Calculated properties

trigonal Ba1 Br6 Ca1 Cd1 (#163)
functional: r2SCAN+rVV10
formation enthalpy: -1.9 eV per atom

tetragonal Ge2 Si1 (#139), initially I4/mmm
functional: SCAN
formation enthalpy: 0.5 eV per atom

rhombohedral B6 Ba2 Ca1 O12 (#167)
functional: DFT-r2SCAN
formation enthalpy: -2.9 eV per atom

orthorhombic Ca7 Cu8 Ni1 O16 (#42)
functional: r2SCAN+U
formation enthalpy: -1.9 eV per atom

monoclinic barium metaniobate (#12)
functional: optB88-vdW
formation enthalpy: -3.2 eV per atom

monoclinic K1 Ni1 O2 (#12)
functional: DFT-r2SCAN
formation enthalpy: -1.3 eV per atom

triclinic B1 Cu2 In1 Se3 Te1 (#1)
functional: PET-MAD-S 1.6 (machine-learned potential)
formation enthalpy: -0.3 eV per atom

tetragonal Ni2 Ta1 (#139)
functional: DFT-PBEsol
formation enthalpy: -0.4 eV per atom

orthorhombic Cu3 Ni3 Sb2 (#69)
functional: DFT-r2SCAN
formation enthalpy: 0.0 eV per atom

rhombohedral As2 Ba1 Mg2 O8 (#148)
functional: SevenNet-0 (machine-learned potential)
formation enthalpy: -2.2 eV per atom

rhombohedral Al1 B2 Ga2 Sb5 (#160)
functional: DFT-HSE06
formation enthalpy: 0.1 eV per atom

tetragonal C1 N1 O2 Sc4 (#139)
functional: r2SCAN+rVV10
remark: doubtful: it includes the strain energy of another functional's geometry
formation enthalpy: -2.6 eV per atom

orthorhombic Au2 Nb5 Zn1 (#25)
functional: DFT-r2SCAN
formation enthalpy: -0.1 eV per atom

cubic Ag7 Al1 (#225)
functional: DFT-r2SCAN
formation enthalpy: 0.0 eV per atom

monoclinic Cu2 F9 Hg1 Rb3 (#5)
functional: r2SCAN+U
formation enthalpy: -2.3 eV per atom

orthorhombic Ag1 In3 La2 S8 (#44)
functional: DFT-r2SCAN
formation enthalpy: -1.2 eV per atom

trigonal Hf1 S2 Se4 Sn2 (#156)
functional: HSE06+D3(BJ)
formation enthalpy: -0.9 eV per atom

triclinic C₂₆H₂₄Cl₆Ga₂P₂ (#2)
functional: r2SCAN+rVV10
formation enthalpy: -0.2 eV per atom

HfSn6Te8 (R-3)
functional: r2SCAN+rVV10
formation enthalpy: -0.3 eV per atom

triclinic C₁₁H₁₅NO₃ (#2)
functional: r2SCAN+rVV10
formation enthalpy: -0.3 eV per atom

tetragonal calcium dicarbide (#139)
functional: rVV10
formation enthalpy: -0.1 eV per atom
experiment: formation enthalpy = -62.7 kJ/mol, or -0.217 eV/atom (298 K)

Rh2VGa (P4/mmm)
functional: DFT-r2SCAN
formation enthalpy: -0.6 eV per atom

cubic B1 Hf4 O3 (#221)
functional: SevenNet-0 (machine-learned potential)
formation enthalpy: -1.9 eV per atom

Zn₀.₂₅Ge₀.₇₅Se (#62), randomly substituted solid solution
functional: r2SCAN+rVV10
formation enthalpy: -0.3 eV per atom